DFT results

monoclinic ZrTa3C3As2 (space group P2/m) / r²SCAN / volume of the conventional unit cell 272.9 Å³ / number of atoms in the cell 18 / volume per atom 15.16 Å³
rhombohedral Nb2Cu3Ag (space group R-3m) / GGA-PBE / unit cell volume (hexagonal axes) 269.4 Å³ / number of atoms in the cell 18 / volume per atom 14.96 Å³
rhombohedral K3AuSeS (space group R3c) / r²SCAN / conventional cell volume (hexagonal axes, 36 atoms) 1197 Å³
orthorhombic ScSI (space group Pmmn) / vdW-DF3-opt2 / unit-cell volume 173.0 Å³ / number of atoms in the cell 6 / volume per atom 28.84 Å³
rhombohedral ScNaO2 (space group R-3m) / r²SCAN / unit cell volume (hexagonal axes) 170.7 Å³ / number of atoms in the cell 12
trigonal AgCdP7 (space group P321) / r²SCAN / conventional cell volume (18 atoms) 500.2 Å³
tetragonal iron monoxide (FeO) (space group I-4m2) / r2SCAN+U / unit cell volume (4 atoms) 47.92 Å³
trigonal ordered Cd0.25Zn0.75S (space group P3m1) / Stillinger-Weber (force field) / unit cell volume (8 atoms) 167.7 Å³
monoclinic ordered K1.5Na0.5Se (space group P2_1/m) / r2SCAN+rVV10 / volume of the unit cell 362.6 Å³ / number of atoms in the cell 12
tetragonal AuIn3P2Te2 (space group P-4m2) / GGA-PBEsol / cell volume 231.0 Å³ / number of formula units Z 1
hexagonal RbGdPt6Be2 (space group P6/mmm) / r²SCAN / volume of the unit cell 210.2 Å³ / number of formula units Z 1
monoclinic Au2SnSe3 (space group Cc) / r2SCAN+rVV10 / cell volume (Z = 16) 2501 Å³
orthorhombic CN2OS2 (space group P2_12_12_1) / rVV10 / unit cell volume 412.8 Å³ / number of atoms in the cell 24 / volume per atom 17.20 Å³
tetragonal HfTa3Te2 (space group P4mm) / r2SCAN+rVV10 / unit-cell volume (Z = 1) 132.8 Å³
trigonal Hf3ZrSe7Te (space group P3m1) / rev-vdW-DF2 / volume of the unit cell 305.6 Å³ / number of atoms in the cell 12
Sr2TeI2 (space group R-3m) / r2SCAN+D3(BJ) / unit cell volume (hexagonal axes, 15 atoms) 632.3 Å³